First-principles data

Zn4Zr3Mg [I4/mmm, no. 139]; r2SCAN; unit cell volume (16 atoms): 286.1 Å³; volume per atom: 17.88 Å³
HgCd4SSe4 [Imm2, no. 44]; r2SCAN; unit cell volume (20 atoms): 565.2 Å³
PbBa [Cmcm, no. 63]; r2SCAN; unit cell volume (8 atoms): 334.0 Å³
Ru2SrGeP [I4mm, no. 107]; HISS+SOC; unit cell volume (Z = 2): 180.7 Å³
VNb2Ge6 [C222, no. 21]; r2SCAN+SOC; unit cell volume: 281.4 Å³; number of formula units Z: 2
Sr2ZnO3 [P-3m1]; PBEsol; unit cell volume (6 atoms): 85.09 Å³
Cr5B2P [I4/mcm]; r2SCAN; unit cell volume (Z = 4): 321.9 Å³
In2CaSe4 [Cccm, no. 66]; HSE06+D3; unit cell volume: 730.8 Å³; number of atoms in the cell: 28; volume per atom: 26.10 Å³
ZnMn2S4 [Fd-3m]; PBE; unit cell volume (Z = 8): 942.3 Å³; volume per atom: 16.83 Å³
Sr2CuSi [P21/m]; r2SCAN; unit cell volume: 233.1 Å³; number of formula units Z: 2
trilithium arsenide [Fm-3m, no. 225]; rSCAN; unit cell volume: 230.4 Å³; number of formula units Z: 4; volume per atom: 14.40 Å³
InSeS2 [P1]; LDA; unit cell volume (Z = 2): 193.5 Å³